First-principles data

crystal & space group & case & theory & remark & result \\
\hline
BiMnAlO$_{5}$ & Pbam, no. 55 & gap: HSE06, wavelength: 589, thickness: 500 & r²SCAN+U with independent particles and HSE06's gap, at 589 nm & - & refractive index at 589 nm (for photon energies below the direct gap) 2.50; optical birefringence at λ = 589 nm (provided ħω is below the direct bandgap) 0.105 \\
YbCd$_{3}$O$_{4}$ & Cmmm, no. 65 & - & r2SCAN & - & DOS at the Fermi level 0.60 per eV per atom \\
Sc$_{2}$ReTc$_{3}$ & P6$_{3}$/mmc, no. 194 & - & r2SCAN & - & atomic volume 16.9 Å³/atom \\
Ta$_{3}$Ru & P4/mmm, no. 123 & - & PBEsol & - & D(E) averaged from about 0.2 eV below to about 0.2 eV above E$_{F}$ 0.440 states/eV per atom; Fermi velocity averaged over the Fermi surface 5.531 10⁵ m/s \\
(111)-oriented BaCd surface & Cmcm, no. 63 & - & r²SCAN+rVV10 & - & work function φ 2.64 eV \\
Hf$_{6}$N & P-31c, no. 163 & - & r2SCAN & - & mean Bader charge on hafnium atoms 0.33 e; mean Bader charge on nitrogen atoms -2.00 e \\
WRuCoNi & Pmmm, no. 47 & +3% equibiaxial strain in (001), other strain components zero & r2SCAN & - & lowest Γ-point phonon frequency excluding acoustic modes (imaginary reported as negative) 104.8 cm⁻¹ \\
ScPt2Si2 & P4/nmm & (100) surface, 5.8 Å film & r2SCAN & - & surface formation energy 1.64 J/m^2 \\
SbI$_{2}$Cl & Imm2, no. 44 & antimony-121 Mössbauer spectra & r²SCAN+rVV10 & - & isomeric shift of Sb referred to InSb -7.60 mm/s; Sb quadrupole interaction eQV_zz -0.37 mm/s; EFG tensor eigenvalue V$_{zz}$ for Sb 0.84 ×10²¹ V/m²; Sb-site field-gradient asymmetry parameter 0.87 \\
HfZr$_{2}$N & Immm, no. 71 & (001)-plane biaxial strain: -0.75% & PET-OMat-S (machine-learned potential) & - & atomic volume 17.9 Å³/atom \\
half-Heusler DyNiSb & - & electron carriers & r²SCAN+SOC & The undoped crystal's own electrons and holes change the coefficient by 10 μV/K or more up to 10¹⁹ per cm³ at 600 K and up to 10²⁰ at 900 K, and the second set's often at heavier doping and lower temperature too. Those values, of which some even have their sign reversed, hang on the gap, and on giving electrons and holes the same relaxation time. In the DFT code and without spin-orbit coupling, HSE06 gives these bands a gap of 0.45 eV & highest power factor normalised by the relaxation time at 300 K 23 ×10¹⁰ W/(m K² s); highest power factor normalised by the relaxation time at 600 K 58 ×10¹⁰ W/(m K² s); highest power factor normalised by the relaxation time at 900 K 97 ×10¹⁰ W/(m K² s) \\
(010)-oriented Mn$_{3}$FeGe$_{2}$ surface & Amm2, no. 38 & slab: large & RPBE & - & E$_{ads}$(C) from RPBE 2.33 eV; E$_{ads}$(O) from RPBE -0.55 eV; RPBE adsorption energy difference E$_{ads}$(C) − E$_{ads}$(O) 2.88 eV \\
Ba$_{2}$NiCu & Amm2, no. 38 & - & PBEsol & without LO-TO splitting & highest optical phonon frequency at Γ 194 cm⁻¹ \\
Mg2Au4Zn & C2/m & - & r2SCAN & - & maximum ρλ over the transport axes 14.1 ×10⁻¹⁶ Ω m² \\
beta-yttrium(III) borohydride & - & H vacancy, equilibrated with the crystal's decomposition phases & r²SCAN with HSE06 band edges & - & E$_{form}$ at the VBM (q = +1) -2.20 eV; E$_{form}$ at the VBM (q = 0) 1.64 eV; E$_{form}$ at the VBM (q = -1) 7.03 eV \\
MgCr$_{3}$O$_{9}$ & Cc, no. 9 & - & r²SCAN+U & - & mean-field ordering temperature 175 K; Curie–Weiss θ -128 K; magnon band width 55 meV; maximum magnon propagation speed 16 km/s; lowest magnon propagation speed 3.6 km/s \\